DFT results

Within r2SCAN+SOC, Sc2AlSiGe [Imm2] is found to have a unit cell volume (10 atoms) of 179.7 Å³ and a volume per atom of 17.97 Å³.
Within DFT (PBE), Ti8O [P-3m1] is found to have a unit cell volume of 142.5 Å³, a number of atoms in the cell of 9 and a volume per atom of 15.83 Å³.
nickel tungsten oxide (NiW2O7) [C2/c, No. 15] was studied in r2SCAN+U+rVV10, where its conventional cell volume equals 446.8 Å³ and its number of formula units Z equals 4.
magnesium gold antimonide (Mg2Au3Sb) [P-3m1, No. 164] was studied in vdW-DF-cx, where its unit-cell volume (6 atoms) equals 114.8 Å³ and its volume per atom equals 19.14 Å³.
double perovskite Cs2AgInF6 [Fm-3m, No. 225] was studied in DFT (r2SCAN), where its volume of the conventional unit cell (Z = 4) equals 743.2 Å³.
Within HSE06+D3, TcH8As4O16 [P-1, No. 2] is found to have a cell volume V (29 atoms) of 314.1 Å³ and a volume per atom of 10.83 Å³.
GaAlPAs [Cm, No. 8] was studied in PET-OMAD-S (machine-learned potential), where its volume of the conventional unit cell (8 atoms) equals 172.2 Å³.
cobalt tellurite [Pnma, No. 62] was studied in r2SCAN+rVV10 (remark: not the ground state), where its unit cell volume (Z = 4) equals 236.5 Å³.